DFT results

We ran DFT-r2SCAN on Sc2EuO4 in Fd-3m, #227 and found that its field gradient's asymmetry (O) is 0.00, its quadrupole coupling size (O) is 1.54 MHz and its highest NQR line (O) is 0.462 MHz. When Pt12Mn3Hf in P4/mmm, #123 is calculated with DFT-r2SCAN, the field gradient's asymmetry (Hf) is 0.00. We ran DFT-r2SCAN on Al2Au4MgY in R-3m, #166 and found that its field gradient's asymmetry (Y) is 0.00, its field gradient Vzz (Mg) is 0.46 ×10²¹ V/m², its field gradient's asymmetry (Mg) is 0.00, its quadrupole coupling size (Mg) is 2.23 MHz and its highest NQR line (Mg) is 0.668 MHz.